DFT results

| crystal | symmetry | system | method | remark | formation energy [eV per atom] |
|---|---|---|---|---|---|
| (NiₓMg₁₋ₓ)₂V₂O₇ (x = 0.875) | #14 | random solid solution | r²SCAN+U | - | -2.08 |
| LaAuOS | #67 | - | DFT-r2SCAN | - | -2.21 |
| C₃₀H₁₈CuN₂O₈Re₂S₁₀ | #2 | - | r²SCAN+rVV10 | - | -0.15 |
| NiAgC4N4 | Cmcm | - | rVV10 | - | 0.44 |
| La₄CoSi | #2 | - | DFT-r2SCAN | - | -0.28 |
| Cr₅NiRh₆ | #71 | - | DFT-r2SCAN | - | -0.13 |
| ZrPt₅Si | #123 | - | DFT-r2SCAN | - | -1.01 |
| Cd₉InSb₂ | #164 | - | DFT-HSE06 | - | 0.04 |
| Ta₂WGa₂ | #127 | - | DFT-r2SCAN | - | -0.22 |
| laurionite-type barium hydroxide iodide | - | - | DFT-r2SCAN | - | -2.07 |
| AlB₂N₂P | #119 | - | DFT (LDA) | doubtful: it includes the strain energy of another functional's geometry | -0.82 |
| Na₆Au₂O | #225 | - | DFT-r2SCAN | - | -0.58 |